Calculated properties

optB86b-vdW run on LiSbO2 (C2/c) finished: unit cell volume (Z = 4) = 243.4 Å³, volume per atom = 15.21 Å³
MACE-MPA-0 (machine-learned potential) run on HfZr2SnO8 (Amm2) finished: unit cell volume (24 atoms) = 280.1 Å³
r²SCAN+rVV10 run on CuVSb2S6 (P1) finished: unit cell volume = 230.4 Å³, number of atoms in the cell = 10, volume per atom = 23.04 Å³
r²SCANh run on Na2LiSrCa2Mg3Sb2PTe3 (Cm) finished: unit cell volume = 852.6 Å³, number of formula units Z = 2, volume per atom = 28.42 Å³
r²SCAN+U run on Zn5CoMo6O24 (P-4m2) finished: unit cell volume = 1086 Å³, number of atoms in the cell = 36
DFT-HSE06 run on double perovskite lanthanum nickel manganese oxide (P2_1/c) finished: unit cell volume = 231.6 Å³, number of atoms in the cell = 20
MACE-MPA-0 (machine-learned potential) run on LiNb2O5 (Cmcm) finished: unit cell volume (32 atoms) = 420.1 Å³
DFT-r2SCAN run on Cu3SeS2 (I-4m2) finished: unit cell volume (12 atoms) = 217.6 Å³
DFT-r2SCAN run on MgNi4O8 (R-3m) finished: unit cell volume (hexagonal axes) = 403.3 Å³, number of formula units Z = 3
DFT-PBE run on TiB (Pnma) finished: unit cell volume (8 atoms) = 85.28 Å³
OFR2 run on MgSc3Ag2 (P4/mmm) finished: unit cell volume = 123.5 Å³, number of atoms in the cell = 6, volume per atom = 20.59 Å³
SCAN+rVV10 run on MgSc2Cu (P4/mmm) finished: unit cell volume = 80.23 Å³, number of atoms in the cell = 4
PET-OMat-S (machine-learned potential) run on Na2ThP2 (P-3m1) finished: unit cell volume = 123.9 Å³, number of atoms in the cell = 5
DFT-PBEsol run on BaLiCuSi (R3m) finished: unit cell volume (hexagonal axes) = 257.4 Å³, number of atoms in the cell = 12
PET-OMat-S+D3(BJ) (machine-learned potential) run on Sc2InGaS6 (Pm) finished: unit cell volume = 230.3 Å³, number of atoms in the cell = 10, volume per atom = 23.03 Å³
r²SCANh run on NaLu3ZnO6 (R-3c) finished: unit cell volume (hexagonal axes) = 756.4 Å³, number of formula units Z = 6
DFT (LDA) run on Ga4N2PAs (P3m1) finished: unit cell volume (Z = 1) = 126.2 Å³
r²SCAN+rVV10 run on C20H14SSe (P-1) finished: unit cell volume (Z = 2) = 736.6 Å³
DFT-PBEsol run on Cd4BeS5 (I-4m2) finished: unit cell volume (20 atoms) = 445.4 Å³
PET-MAD-S 1.6 (machine-learned potential) run on Zr3Ti2Zn (P4/mmm) finished: unit cell volume (6 atoms) = 119.3 Å³, volume per atom = 19.88 Å³
DFT-HSE06 run on Cu2Mn2TeO6 (C2/m) (remark: not the ground state) finished: unit cell volume (22 atoms) = 308.4 Å³
DFT-PBE run on CoFe2Ni (P4/mmm) finished: unit cell volume (4 atoms) = 45.27 Å³, volume per atom = 11.32 Å³
PET-MAD-S 1.6 (machine-learned potential) run on KRbAuBr3Cl (Pm) finished: unit cell volume = 241.5 Å³, number of formula units Z = 1
PET-MAD-S 1.6 (machine-learned potential) run on RaPdBr6 (R-3m) finished: unit cell volume (hexagonal axes, Z = 3) = 771.6 Å³, volume per atom = 32.15 Å³